Formula, Space group, Case, Functional, Result
ordered In₀.₅Al₀.₅N, Pna2₁, Zn atom occupying an Al lattice site (Zn_Al), "the study of a defect (r2SCAN, against HSE06's band edges)", "defect's formation energy in mid-gap, under the growth that favours it 1.60 eV; defect's formation energy in mid-gap on its cheapest site, under the growth that favours it 1.60 eV"
Ag₂HgGeTe₂Se₂, C2, Zn atom occupying a Hg lattice site (Zn_Hg), "the study of a defect (r2SCAN+rVV10, against HSE06's band edges)", "defect's formation energy in mid-gap, under the growth that favours it 0.36 eV"
BeGeN₂, Pna2₁, Fe interstitial (Feᵢ), "the study of a defect (r2SCAN, against HSE06's band edges)", "defect's formation energy in mid-gap, under the growth that favours it 6.79 eV; interstitial's formation energy in mid-gap, from its element 6.69 eV"
orthorhombic inverse perovskite Ca₃SiO, Pnma, La atom occupying a Ca lattice site (La_Ca), "the study of a defect (r2SCAN+rVV10, against HSE06's band edges)", "defect's formation energy in mid-gap, under the growth that favours it 0.49 eV"